Calculated properties

SnY3Mg2 in P-3m1 by SevenNet-l3i5 (machine-learned potential) → G_Hill 17.86 GPa, polycrystalline Young's modulus (Hill) 47.65 GPa, elastic stiffness constant C11 81.65 GPa, elastic stiffness constant C12 37.60 GPa, elastic stiffness constant C13 27.74 GPa, elastic stiffness constant C33 81.91 GPa
6H-ZnS in P63mc by HSE06 → theoretical width of the largest electronic gap close to EF 3.421 eV, theoretical energy separation between the highest filled and lowest empty states 3.421 eV [observed: band gap = 3.84 eV (6H)]
Pa2CrSrO8 in Cmmm by r2SCAN shifted to the HSE06 gap → zero-frequency electronic refractive index 2.18, high-frequency dielectric constant 4.73, optical constant n at 589 nm 2.29, long-wavelength refractive-index anisotropy 0.312, 589 nm birefringence 0.435, photon energy hν at the 1 per micron onset of direct absorption 2.80 eV
Cd3MgSe4 in P-43m, Li_Mg center by r2SCAN+rVV10 with HSE06 band edges (remark: further charges may be stable) → trap level Et − Ev (0/−) 0.38 eV, trap depth Ec − Et (0/−) 1.66 eV
Zn3AuNi2Zr2Hf in Amm2 by r²SCAN → electric field gradient Vzz at Zr 2.72 ×10²¹ V/m², asymmetry parameter of the electric field gradient at Zr 0.26
GaZn2Ag8, film with its surfaces parallel to the (001) planes, film thickness ~12 Å, plane indexed on the ordered lattice, Mg replacing the outermost Ag atoms by LDA → work function 3.75 eV
PdRhMo in I4mm by r²SCAN → worst-axis resistivity scaling figure of merit ρ0 × λ 13.1 ×10⁻¹⁶ Ω m²
CrTiGe in I4/mmm by r²SCAN → Ge 4p PDOS per atom integrated over occupied states 3.2, occupied Ge 4p band center relative to the Fermi level -3.40 eV
PtNiZr2 in Amm2 by r²SCAN → optical dielectric constant (real part, 633 nm) 0.81, Im(ε) at 633 nm 19
YCuHfS4 in Imma, holes by r2SCAN with spin–orbit coupling (remark: The undoped crystal's own electrons and holes change the coefficient by 10 μV/K or more up to 10¹⁹ per cm³ at 600 K and up to 10²⁰ at 900 K, and the second set's often at heavier doping and lower temperature too. Those values, of which some even have their sign reversed, hang on the gap, and on giving electrons and holes the same relaxation time. r2SCAN usually makes a gap too narrow. HSE06 gives these bands a gap of 0.99 eV) → S (900 K, doping 1e+18 cm⁻³) -77 μV K⁻¹, S (900 K, doping 1e+19 cm⁻³) 33 μV K⁻¹, S (900 K, doping 1e+20 cm⁻³) 267 μV K⁻¹, S (900 K, doping 1e+21 cm⁻³) 135 μV K⁻¹
Ni2CaGe in P63/mmc by r²SCAN → worst-axis resistivity scaling figure of merit ρ0 × λ 34.3 ×10⁻¹⁶ Ω m²
Y2Si in Pnma by r²SCAN → average Bader volume of Y 19.6 Å^3, average Bader volume of Si 37.4 Å^3